triclinic Mn3O5 (manganese oxide) (P-1)
functional: DFT-r2SCAN
magnetic moment: 1.00 μB per formula unit

orthorhombic Ra5Rh14B10 (radium rhodium boride) (Fmmm)
functional: DFT-r2SCAN
magnetic moment: 0.00 μB/formula unit

trigonal CoRhAsO6 (P-31c)
functional: r²SCAN+U
magnetic moment: 5.00 μB/formula unit

monoclinic Li2Ba2Mg2Al2GeSiN8 (C2)
functional: DFT-r2SCAN
magnetic moment: 0.00 μB/formula unit